formula	space group	theory	bulk modulus [GPa]
K4Ag2Au2Se3S	Imm2	DFT-r2SCAN	35
AgMg3S4	Pm-3m, No. 221	DFT-r2SCAN	83